DFT results

Ag<sub>16</sub>In<sub>15</sub>RuTe<sub>24</sub>Se<sub>8</sub> (P1, #1) | r²SCAN+rVV10 | unit cell volume (64 atoms): 2018 Å³ | volume per atom: 31.53 Å³